Calculated properties

Q: What does hybrid DFT (HSE06) give for trigonal MoBaSbO6 (P312)?
A: The calculated band gap is 2.10 eV.

Q: What does DFT (r2SCAN) give for LiMnSnS4 (Imma)?
A: The mean Bader charge (Li) is 0.89 e, the mean Bader charge (Mn) is 1.36 e, the mean Bader charge (Sn) is 1.73 e and the mean Bader charge (S) is -1.00 e.

Experimentally, Mn3Si (Heusler type, Fm-3m) has an ordered moment of 2 μB (for Mn, Mn I site, approximate).
Task: estimate the LAK result for cubic trimanganese silicide (Pm-3n).
Answer: spin polarisation near the Fermi level -63.44 % and largest spin moment on one atom 3.790 μB

Task: estimate the MACE-MPA-0 (machine-learned potential) result for rhombohedral GaAuNiSr (R3m).
Answer: lowest optical phonon at the zone centre (negative if imaginary) 67.33 cm⁻¹

Task: estimate the DFT (r2SCAN) result for tetragonal Ga2ZnCu5 (P4/mmm).
Answer: electrons per atom (filled shells, Cu 3d) 9.8, band centre from the Fermi level (filled shells, Cu 3d) -3.56 eV, electrons per atom (filled shells, Zn 3d) 10, band centre from the Fermi level (filled shells, Zn 3d) -8.04 eV, electrons per atom (filled shells, Ga 4s) 1.4 and band centre from the Fermi level (filled shells, Ga 4s) -7.47 eV

Task: estimate the r²SCAN+D3(BJ)-ATM result for Sr3Bi2O8 (R-3m).
Answer: lowest optical phonon at the zone centre (negative if imaginary) -126.9 cm⁻¹, mean electronic relative permittivity 3.976 and long-wavelength refractive index (mean over directions) 1.994

Task: estimate the HSE06+SOC result for mobile electrons in tetragonal ordered CuIn0.5Al0.5Te2 (I-42m).
Answer: highest power factor over relaxation time (300 K) 5.1 ×10¹⁰ W/(m K² s), highest power factor over relaxation time (600 K) 15 ×10¹⁰ W/(m K² s) and highest power factor over relaxation time (900 K) 29 ×10¹⁰ W/(m K² s)

Task: estimate the r²SCAN+rVV10 result for rhombohedral UOSeI (R3m).
Answer: nearest neighbours (U–O) 2.23 Å, nearest neighbours (U–Se) 2.87 Å and nearest neighbours (O–I) 3.16 Å

Task: estimate the r²SCAN+rVV10 result for the Cu3Au-type NbIr3(100)/orthorhombic perovskite SrNbO3(010) interface.
Answer: work of separation 4.05 J/m², shortest distance across 2.04 Å and contact potential 3.02 eV

Q: What does WC give for cubic BNbO4 (F-43m)?
A: The formation energy is -2.55 eV/atom.

Q: What does r²SCAN with HSE06 band edges give for Mg at the In position in chalcopyrite In0.5Ga0.5P (in the growth that favours it most)?
A: The formation energy with Fermi level in mid gap is 0.26 eV.

Q: What does r²SCAN with HSE06 band edges give for interstitial Se in wurtzite beryllium selenide (remark: further charges may be stable)?
A: The unpaired electrons (charge +2) is 0.00, the unpaired electrons (charge +1) is 1, the unpaired electrons (charge 0) is 0.00 and the unpaired electrons (charge -2) is 0.00.

Q: What does r²SCAN+U give for steedeite (Mn2NaH2Si3BO11)?
A: The energy above hull is 0.0 meV/atom and the density is 3.18 g/cm³.

Task: estimate the MS1 result for a neutral vacancy on the Nb sublattice in cubic InNb4Te4Se4 (F-43m) (52-atom cell, from the pure elements) (remark: doubtful: it includes the strain energy of another functional's geometry).
Answer: formation energy 2.50 eV

Task: estimate the DFT (r2SCAN) result for the (010) surface plane of monoclinic lanthanum tantalate (C2/c) (terminated by 2 O, with La beneath, from the bulk band edges).
Answer: surface electron affinity 2.53 eV

Task: estimate the hybrid DFT (HSE06) result for monoclinic AuCuTlRbI4 (C2) (+0.5% uniaxial strain along [100]).
Answer: volume 42.7 Å³/atom

Q: What does DFT (r2SCAN) give for tetragonal Cu2Ni9Fe (P4/mmm)?
A: The formation energy is -0.01 eV/atom.

Task: estimate the DFT (r2SCAN) result for tetragonal Mg11La (I41/amd).
Answer: mean Bader basin volume (La) 31.2 Å³ and mean Bader basin volume (Mg) 20.9 Å³

Task: estimate the DFT-LDA result for β′-Cu4Ti.
Answer: volume 11.6 Å³/atom

Q: What does DFT (r2SCAN) give for tetragonal ZnCu4La2Si3 (P-4m2)?
A: The resistivity times mean free path along worst axis is 21.9 ×10⁻¹⁶ Ω m².

Q: What does r²SCAN+rVV10 give for orthorhombic Pa2RbSe5 (Immm)?
A: The nearest neighbours (Pa–Se) is 2.75 Å and the nearest neighbours (Rb–Se) is 3.59 Å.

Task: estimate the hybrid DFT (HSE06) result for orthorhombic RhNiY2 (Pmmn) (2 + 2 superlattice).
Answer: calculated band gap 0.00 eV

Q: What does DFT (r2SCAN) give for monoclinic europium aluminum borate (C2) (at 600 K)?
A: The frequency below which heat is carried in 100 nm grains (50%) is 163 cm-1 and the frequency below which heat is carried in 100 nm grains (90%) is 434 cm-1.

Task: estimate the DFT-LDA result for tetragonal ordered Zr4Mo0.5W0.5Ge3 (I-42m).
Answer: density of states within about 0.4 eV of the Fermi level 0.632 states/eV per atom